K₂CoBr₂Cl₄ in No. 12 | r2SCAN+U+rVV10 | reflectance (450 nm) 16 % | reflectance (550 nm) 8 % | reflectance (633 nm) 5 % | reflectance (650 nm) 5 %
La₃N₂Se in No. 164 | r2SCAN | reflectance (450 nm) 25 % | reflectance (550 nm) 19 % | reflectance (633 nm) 11 % | reflectance (650 nm) 10 %
SrLaPd₂Sb₂ in No. 164 | r2SCAN+rVV10 | reflectance (450 nm) 33 % | reflectance (550 nm) 41 % | reflectance (633 nm) 41 % | reflectance (650 nm) 42 %
InNbSeS in No. 156 | r2SCAN | reflectance (450 nm) 41 % | reflectance (550 nm) 37 % | reflectance (633 nm) 41 % | reflectance (650 nm) 41 %
Re2Al in I4/mmm | r2SCAN | reflectance (450 nm) 50 % | reflectance (550 nm) 47 % | reflectance (633 nm) 48 % | reflectance (650 nm) 48 %
SrIrPtGa2 in P4/nmm | r2SCAN | reflectance (450 nm) 53 % | reflectance (550 nm) 56 % | reflectance (633 nm) 59 % | reflectance (650 nm) 60 %
Ir₂Al₅ in No. 66 | r2SCAN | reflectance (450 nm) 45 % | reflectance (550 nm) 47 % | reflectance (633 nm) 46 % | reflectance (650 nm) 46 %
TiPd₁₄Cu in No. 123 | r2SCAN | reflectance (450 nm) 64 % | reflectance (550 nm) 69 % | reflectance (633 nm) 70 % | reflectance (650 nm) 70 %
Mn₂Fe in No. 189 | r2SCAN | reflectance (450 nm) 55 % | reflectance (550 nm) 59 % | reflectance (633 nm) 59 % | reflectance (650 nm) 59 %
UPb in No. 141 | r2SCAN | reflectance (450 nm) 55 % | reflectance (550 nm) 56 % | reflectance (633 nm) 55 % | reflectance (650 nm) 55 %
Zr₇Rh₂Pt₂ in No. 44 | r2SCAN | reflectance (450 nm) 51 % | reflectance (550 nm) 54 % | reflectance (633 nm) 58 % | reflectance (650 nm) 58 %
MgPd₄Sn₃ in No. 139 | r2SCAN | reflectance (450 nm) 48 % | reflectance (550 nm) 56 % | reflectance (633 nm) 65 % | reflectance (650 nm) 68 %